Computed values

crystal, symmetry, case, functional, remark, result
NiCuAl, P63/mmc, -, DFT (r2SCAN), -, ρλ product along the least favorable axis 7.99 ×10⁻¹⁶ Ω m²
trigonal F6 K1 La1 Sn1, P3, -, DFT-PBEsol, without LO-TO splitting, ω_max(Γ) 389 cm⁻¹
Sc2Se2Te, Immm, -, TM, -, electron effective mass m* 0.58 m0
Y2GaSi2, Immm, -, DFT (r2SCAN), -, reflectivity at 450 nm 51 %; reflectivity at 550 nm 54 %; reflectivity at 633 nm 54 %; reflectivity at 650 nm 53 %
PbSbO2At, Cmcm, -, hybrid DFT (HSE06), -, theoretical E_g 2.11 eV
triclinic B4 Bi2 Cu5 O14, P1̄, -, r2SCAN+U, -, energy above hull (E_hull) 13 meV atom⁻¹; density 5.60 g cm⁻³; DFT+SOC formation energy -1.654 eV/atom
monoclinic C1 Cl1 La1 N2, P2₁/m, La interstitial, r2SCAN with HSE06 band edges, -, PL band width W(300 K) for hole capture by the +2 state 0.45 eV
CsSBr2, C2, -, hybrid DFT (HSE06), -, theoretical E_g 2.91 eV
rhombohedral Al1 Pd6(101̄0) surface, R3̄m, -, DFT (r2SCAN), -, γ_surf 1.61 J m-2
monoclinic B3 Ca2 Cl1 H4 O8, P2₁/c, -, DFT (r2SCAN), -, per-atom electron population of the occupied Cl(3p) states 5.7; barycentre of the filled part of the Cl 3p band referenced to the valence band edge E_v -0.96 eV
orthorhombic Ag1 Ru1, Pmma, -, hybrid DFT (HSE06), -, volume 15.8 A^3/atom
trigonal Cu1 P2 Te6 Y1, P3̄1c, using the YCuP₂Se₆ cell parameters, rev-vdW-DF2, -, DOS near E_F (about ±0.4 eV) 0.430 states/eV per atom
hexagonal InS (indium monosulfide), P6₃/mmc, "temperature: 300, grain: 20", Boltzmann equation in r2SCAN+rVV10, -, "orientation-averaged phonon thermal conductivity at 300 K from r²SCAN Boltzmann transport calculations 10.99 W/(m·K); minimum principal component of κ_ph(300 K) from the BTE at the r²SCAN level 2.14 W/(m·K); max/min LTC anisotropy at 300 K (DFT-r2SCAN + BTE) 7.20; r2SCAN Boltzmann-equation mean phonon linewidth relative to frequency at 300 K 0.68 %; proportion of κ_L due to wave-like phonon tunnelling at 300 K (Boltzmann equation, r2SCAN) 0.36 %; average lattice thermal conductivity at 300 K for a grain size of 20 nm (r2SCAN+rVV10) 2.7 W/(m·K)"
rhombohedral S6 Sn7 Te1, R3̄m, -, DFT-PBEsol, -, ΔH_f -0.43 eV/atom
1T-HfTe2, P-3m1, -, r2SCAN+rVV10, -, density of states at the Fermi level with spin-orbit coupling 0.21 per eV per atom
tetragonal Cr1 Ga2 Ru3, P4/mmm, -, DFT (r2SCAN), -, ρλ product along the least favorable axis 18.0 ×10⁻¹⁶ Ω m²; current spin polarization -19 %
tetragonal Ta3 Te2, I4/mmm, -, r2SCAN+D4, -, ΔH_f -0.29 eV/atom
monoclinic C₁₀H₆O₂S₂, P2₁/c, -, r2SCAN+rVV10, -, electron effective mass m* 4.20 m0
monoclinic Bi₂Se₃ (bismuth selenide), C2/m, -, r2SCAN+rVV10 with HSE06 band edges, -, n-type doping limit below the CBM -0.18 eV
ScS(100) [Fm3̄m] deposited on YScO₃(100) [Pnma], -, -, r2SCAN+rVV10 with HSE06 band edges, this method failed a lab check: a barrier's change between two metals on one substrate, n-type SBH 1.70 eV; p-type SBH 4.61 eV
tetragonal Cu2 O2 S2 Sr2 Zn1(1 0 3) surface, I4/mmm, -, DFT (r2SCAN), -, γ_surf 0.74 J m-2
tetragonal Ca1 Ga1 Ir2 Ti1, I4̄m2, -, DFT (r2SCAN), -, ε_2 at 3 eV excluding the intraband (Drude) term 13; ε_2 at 5 eV excluding the intraband (Drude) term 8.4
triclinic Ag1 In1 S5 Zn3, P1, -, DFT (r2SCAN), signs depend on the cell's orientation, lattice contribution to the linear electro-optic coefficient r11 -0.97 pm/V; lattice contribution to the linear electro-optic coefficient r31 0.65 pm/V; lattice contribution to the linear electro-optic coefficient r53 0.55 pm/V; lattice contribution to the linear electro-optic coefficient r21 0.63 pm/V; lattice contribution to the linear electro-optic coefficient r62 0.51 pm/V; lattice contribution to the linear electro-optic coefficient r13 -0.04 pm/V
trigonal In4 O9 Sc2, P3̄c1, "missing In atom, 4d site at (1/3, 2/3, 0.02), at the chemical potential limit minimizing the defect formation energy", r2SCAN with HSE06 band edges, further charges may be stable, defect formation energy at the valence band maximum (q = -3) 10.60 eV